First-principles data

[DFT-r2SCAN] Cu13Si2 (Cmcm, orthorhombic): net moment per formula unit = 0.00 μB
[DFT-r2SCAN] Li2V4O9 (C2/c) (remark: another spin order may be lower): net moment = 4.00 μB/formula unit
[DFT-r2SCAN] Mn7Rh3 (I41md) (remark: the magnetic order is undecided): magnetic moment = 3.95 μB per formula unit
[DFT-r2SCAN] GdAu3O6 (I41/a, tetragonal) (remark: the magnetic order is undecided): total magnetization per formula unit = 7.0 μ_B